* Zr2BeB3 (P-6m2, hexagonal), spin-orbit: if heavy: DFT-r2SCAN r2SCAN square-wire resistivity ρ (w = 8 nm, T = 300 K, any SOC correction included) 20.8 micro-ohm cm
* MgTiB4 (P6/mmm, hexagonal), spin-orbit: if heavy: DFT-r2SCAN r2SCAN square-wire resistivity ρ (w = 8 nm, T = 300 K, any SOC correction included) 18.5 micro-ohm cm
* Ti2AlN MAX phase: DFT-r2SCAN r2SCAN square-wire resistivity ρ (w = 8 nm, T = 300 K, any SOC correction included) 29.0 micro-ohm cm, electron Drude lifetime τD at room temperature from r2SCAN, with spin–orbit correction if any 17.6 fs, Ziman resistivity ρe-ph at T = 77 K (r²SCAN plus SOC correction, if any) 0.95 micro-ohm cm, unscreened plasma frequency (r2SCAN, spin-orbit corrected where applicable) 3.94 eV, temperature coefficient of the phonon-limited resistivity at room temperature 0.456 % per K, ρ_max/ρ_min over directions (r2SCAN, SOC-corrected where applicable) 1.51
* Li3Pd2Be13 (P-6m2, hexagonal), spin-orbit: if heavy: DFT-r2SCAN r2SCAN square-wire resistivity ρ (w = 8 nm, T = 300 K, any SOC correction included) 41.5 micro-ohm cm